Calculated properties

Formula & Symmetry & Functional & Result \\
\hline
Ag3Ge2Si3P6 & I-43m & r2SCAN meta-GGA & unit cell volume 1066 Å³; number of formula units Z 4 \\
zinc germanium dinitride (ZnGeN2) & R3m, No. 160 & PET-OMAD-S+D3(BJ) (machine-learned potential) & unit cell volume (hexagonal axes, 12 atoms) 135.3 Å³; volume per atom 11.27 Å³ \\
2H-aluminum monophosphide & - & PET-MAD-S 1.6 (machine-learned potential) & unit cell volume 82.38 Å³; number of atoms in the cell 4 \\
Ni1 O6 Si2 Sr1 & I4, No. 79 & r2SCAN+U & unit cell volume (Z = 4) 507.6 Å³ \\
Zr2AuGa3 & R-3m & GGA-PBEsol & unit cell volume (hexagonal axes, 18 atoms) 307.7 Å³ \\
Co1 Lu1 Se1 Te1 & P3m1, No. 156 & DFT-LDA & unit cell volume (4 atoms) 75.79 Å³ \\
Ga4 Li5 & P-3m1, No. 164 & r2SCAN meta-GGA & unit cell volume (Z = 1) 132.9 Å³; volume per atom 14.76 Å³ \\
Ga1 N4 Sc2 Y1 & Pmmm, No. 47 & GGA-PBEsol & unit cell volume (Z = 1) 92.80 Å³; volume per atom 11.60 Å³ \\
Cs1 Mn3 O6 & C2/m, No. 12 & r2SCAN+U+rVV10 & unit cell volume 304.6 Å³; number of formula units Z 2 \\
Mo1 O6 W1 & P4mm, No. 99 & PET-OMat-S (machine-learned potential) & unit cell volume 114.4 Å³; number of formula units Z 1 \\
Ni1 Sn4 Sr1 & Cmcm, No. 63 & GGA-PBE & unit cell volume (24 atoms) 604.6 Å³ \\
Au1 Cs2 F6 K1 & P4/mmm, No. 123 & r2SCAN+rVV10 & unit cell volume (Z = 1) 199.7 Å³ \\
metallic silver (Ag) & - & revPBE & unit cell volume 73.69 Å³; number of atoms in the cell 4 \\
Cd1 Cu2 Se2 Sn1 Te2 & C2, No. 5 & r2SCAN+rVV10 & unit cell volume (16 atoms) 430.2 Å³ \\
Ag3 Li1 Ru2 Sc6 & I4mm, No. 107 & PET-OMat-S (machine-learned potential) & unit cell volume (24 atoms) 456.8 Å³; volume per atom 19.03 Å³ \\
rubidium tellurite (Rb2TeO3) & P-3, No. 147 & r2SCAN meta-GGA & unit cell volume (Z = 2) 275.2 Å³ \\